First-principles data

Na$_2$NiH$_6$ (space group Fm$\bar{3}$m) by r2SCAN -> electrons per atom (filled shells, Ni 3d) 8.7, band centre from the valence band top (filled shells, Ni 3d) -0.87 eV, electrons per atom (filled shells, H 1s) 1.3, band centre from the valence band top (filled shells, H 1s) -1.47 eV
alunite (KAl$_3$(SO$_4$)$_2$(OH)$_6$) by r2SCAN -> electrons per atom (filled shells, K 3p) 6.0, band centre from the valence band top (filled shells, K 3p) -10.43 eV, electrons per atom (filled shells, Al 3p) 0.8, band centre from the valence band top (filled shells, Al 3p) -4.81 eV, electrons per atom (filled shells, H 1s) 0.3, band centre from the valence band top (filled shells, H 1s) -5.67 eV